DFT results

- Mn2AlZn (P4/mmm, no. 123): r²SCAN unit cell volume 54.57 Å³, number of formula units Z 1
- CrVO4-type TiPO4 (Cmcm, no. 63): r²SCAN unit cell volume 267.4 Å³, number of atoms in the cell 24
- tetragonal Fe2B: rev-vdW-DF2 unit-cell volume (12 atoms) 106.1 Å³, volume per atom 8.840 Å³
- P (P2/m, no. 10): HSE06+D3(BJ) conventional cell volume (4 atoms) 72.29 Å³
- Sn4SiGe3O16 (Immm, no. 71): MACE-MPA-0 (machine-learned potential) unit cell volume 522.7 Å³, number of formula units Z 2
- Ir3Ni2 (C2/m, no. 12): LDA volume of the unit cell (Z = 2) 124.1 Å³
- Ca4ZnCu5Ga2 (Amm2, no. 38): PBEsol unit cell volume 419.6 Å³, number of formula units Z 2
- GaP: LDA conventional cell volume 160.6 Å³, number of formula units Z 4, volume per atom 20.07 Å³
- B20 PtAl: PET-OMAD-S (machine-learned potential) volume of the unit cell 115.2 Å³, number of formula units Z 4
- ScFe3Co2 (P6/mmm): r²SCAN cell volume (Z = 1) 81.90 Å³
- Cu2MgGeSe4 (I-42m): r²SCAN unit cell volume (Z = 2) 361.8 Å³
- K2WTcO6 (P4/mmm): HSE06 unit-cell volume (10 atoms) 120.2 Å³, volume per atom 12.02 Å³
- BaAu2Si2 (I4/mmm, no. 139): r²SCAN volume of the conventional unit cell (Z = 2) 213.3 Å³, volume per atom 21.33 Å³
- WSMoO9 (P2/m, no. 10): PET-OMat-S (machine-learned potential) volume of the unit cell (12 atoms) 162.1 Å³
- ZnCd2Hg3S3Te3 (Cm, no. 8): PBEsol conventional cell volume 683.5 Å³, number of atoms in the cell 24, volume per atom 28.48 Å³
- Mo4S3Se5 (Pm, no. 6): LDA volume of the conventional unit cell 226.5 Å³, number of atoms in the cell 12
- BaAg2SnSe2STe (P1, no. 1): SevenNet-l3i5+D3(BJ) (machine-learned potential) unit cell volume 220.4 Å³, number of formula units Z 1
- Ta5Ru (C2/m): PBEsol volume of the unit cell 201.3 Å³, number of atoms in the cell 12
- MoFeCoGe (F-43m): PBEsol volume of the conventional unit cell 196.7 Å³, number of atoms in the cell 16, volume per atom 12.29 Å³
- Ba2OsC2 (P-3m1, no. 164): PBE volume of the unit cell (5 atoms) 120.1 Å³, volume per atom 24.01 Å³
- Na2ScCoO4 (P2/m, no. 10): HSE06 cell volume (8 atoms) 84.00 Å³, volume per atom 10.50 Å³
- CsNdF4 (P4/mmm): r²SCAN unit-cell volume 113.3 Å³, number of formula units Z 1, volume per atom 18.89 Å³
- Ba2Mg3PtZn4 (Pmm2): r²SCAN unit cell volume (Z = 1) 239.4 Å³, volume per atom 23.94 Å³
- ScMg14Zr (P4/mmm, no. 123): r²SCAN unit-cell volume 357.8 Å³, number of formula units Z 1
- Cs2Pt (Fm-3m, no. 225): r²SCAN unit cell volume 541.4 Å³, number of formula units Z 4
- AgRh3Ni3Pt2 (Cm, no. 8): r²SCAN conventional cell volume 246.5 Å³, number of formula units Z 2, volume per atom 13.70 Å³
- Er3Ni2Al2Si2 (Pm, no. 6): r²SCAN unit cell volume 159.4 Å³, number of formula units Z 1
- CaH2 (P42/mnm): LDA volume of the unit cell (6 atoms) 87.88 Å³
- ZnZr3O (Pm-3m, no. 221): r2SCAN+rVV10 unit cell volume 85.51 Å³, number of atoms in the cell 5
- V7O8 (I-42m, no. 121): r2SCAN+U volume of the unit cell 307.8 Å³, number of formula units Z 2, volume per atom 10.26 Å³
- Ga3Al2InSb6 (Cm, no. 8): PBEsol cell volume (24 atoms) 563.9 Å³, volume per atom 23.50 Å³
- pyrochlore Lu2Ti2O7 (Fd-3m, no. 227): r²SCAN unit cell volume (88 atoms) 999.7 Å³